{"formula": "ScNi", "sg": "No. 221", "xc": "DFT-PBE", "mass density [g cm⁻³]": 5.41, "ΔE vs. competing phases [meV per atom]": -60, "cohesive energy per atom [eV/atom]": 4.95, "electronic DOS g(EF) [per eV per atom]": 0.70}